Calculated properties

compound	space group	case	method	remark	result
triclinic Nb2MoO8	P1, #1	valence-band holes	HSE06 + SOC	-	maximum S²σ/τ at 300 K 12 ×10¹⁰ W/(m K² s); maximum S²σ/τ at 600 K 28 ×10¹⁰ W/(m K² s); maximum S²σ/τ at 900 K 41 ×10¹⁰ W/(m K² s)
tetragonal BaCu4TiO(PO4)4	P42_12, #90	-	r²SCAN and HSE06	-	static dielectric constant κ 8
WS2/W0.75Mo0.25Te2 van der Waals heterostructure	-	-	r²SCAN+rVV10	-	interlayer adhesion energy 17.6 meV Å⁻²; interlayer distance d 3.66 Å; interface dipole barrier 0.0590 eV
Ba3BiO	P63/mmc	-	DFT-r2SCAN	-	mass per unit volume 6.49 g/cc; decomposition energy ΔEd (compound minus competing phases) 87 meV atom⁻¹; cohesive energy 3.91 eV atom⁻¹; density of states at the Fermi level 0.63 per eV per atom
tetragonal Ti2NbFe5B2	P4/mbm, #127	Mössbauer signal from 57Fe nuclei	DFT-r2SCAN	-	mean isomer shift δ (vs. α-Fe) -0.15 mm/s
tetragonal Al2AsP	P-4m2, #115	valence-band holes	HSE06 + SOC	-	peak thermoelectric power factor per relaxation time at 300 K for a thermopower magnitude of 100 μV/K or more 13 ×10¹⁰ W/(m K² s)
trigonal Sr5Nb4O15	P-3c1, #165	-	r²SCAN+rVV10	-	shear elastic modulus 68 GPa; Young's modulus of elasticity 176 GPa
orthorhombic ScHfZrTi5	Amm2, #38	-	DFT-PBEsol	doubtful: the average over energy may be far from the value at the Fermi level itself, and can even change the other way	N(E) within ~0.2 eV of EF 0.905 states/eV per atom